First-principles data

According to DFT-PBEsol, CrHgO2 [R-3m, rhombohedral] (↑↓↑↓ spin order) has a calculated E_gap of 0.00 eV.
At the DFT-r2SCAN level, BaSr2Mg2O5 [C2/m, monoclinic] shows a calculated E_gap of 3.60 eV.
At the DFT-PBEsol level, La2Pt4InCd3 [P-4m2] shows a calculated E_gap of 0.00 eV.
According to HISS, Y4PSbBi2 [P2/m] has a calculated E_gap of 0.00 eV.
According to DFT-r2SCAN, Hf4AuGaN2 [P-6m2, hexagonal] has a calculated E_gap of 0.00 eV.
According to r2SCAN+rVV10, YAg2Te3 [C2/m, monoclinic] has a calculated E_gap of 0.00 eV.
According to DFT-HSE06, BaRuO5 [R-3c, rhombohedral] has a calculated E_gap of 2.09 eV.
Experiment gives Pb0.5Sr0.5TiO3 (alloy) an optical gap of 3.55 eV (film). At the DFT-PBEsol level, PbSrTi2O6 [P4/mmm, tetragonal] (under 6 GPa pressure) shows a calculated E_gap of 1.97 eV.